Calculations on the AlP (100)/CuCl (100) interface, lattice match 2 with r2SCAN+rVV10 yield a d$_{min}$ across the interface of 2.17 Å.
Calculations on the V$_{8}$N (100)/Zn$_{2}$SiO$_{4}$ (11$\bar{2}$0) interface with r2SCAN+rVV10 yield a minimum atom–atom distance between film and substrate of 1.93 Å and an interfacial dipole of -0.88 eV.
Calculations on the Fe$_{3}$Si (100)/SrO (100) interface with r2SCAN+rVV10 yield a minimum atom–atom distance between film and substrate of 1.87 Å and an interfacial dipole of 2.30 eV.
With r2SCAN+rVV10, we obtain for the tetragonal MoO$_{2}$ (100)/PrAlO$_{3}$ (10$\bar{1}$4) interface a minimum atom–atom distance between film and substrate of 1.89 Å and an interfacial dipole of 1.82 eV.